Calculated properties

According to r²SCAN+rVV10, USrRb2Se4 (#10) has a unit-cell volume (Z = 1) of 261.1 Å³ and a volume per atom of 32.64 Å³.
According to PET-OMat-S (machine-learned potential), Mo2V3 (#166) has a unit-cell volume (hexagonal axes) of 214.9 Å³ and a number of atoms in the cell of 15.
According to PET-MAD-S 1.6 (machine-learned potential), rock-salt AgCl (Fm-3m) has a unit-cell volume (8 atoms) of 171.6 Å³.
According to PBE+D3(BJ), TaMoS2Se2 (#187) has a unit-cell volume of 115.3 Å³ and a number of formula units Z of 1.
At the r²SCAN+rVV10 level, Cs2Sc2USe6 (C2/m) shows a unit-cell volume of 707.1 Å³, a number of atoms in the cell of 22 and a volume per atom of 32.14 Å³.
According to DFT-r2SCAN, zinc oxide (#216) has a unit-cell volume (8 atoms) of 94.36 Å³.
At the MACE-MPA-0+D3(BJ) (machine-learned potential) level, AlGaN2 (#8) shows a unit-cell volume of 175.0 Å³ and a number of atoms in the cell of 16.
According to DFT-r2SCAN, In4Ba (#139) has a unit-cell volume of 303.2 Å³ and a number of formula units Z of 2.
At the DFT-r2SCAN level, Ga2Ru2Th (#70) shows a unit-cell volume (Z = 8) of 750.8 Å³.
At the PET-OMAD-S (machine-learned potential) level, Mg2YAl (#225) shows a unit-cell volume of 346.7 Å³ and a number of formula units Z of 4.
According to DFT-r2SCAN, HgCd4Se5 (#139) has a unit-cell volume (20 atoms) of 464.4 Å³.
At the DFT-PBEsol level, In3Cs3Sb2 (#166) shows a unit-cell volume (hexagonal axes) of 884.6 Å³ and a number of formula units Z of 3.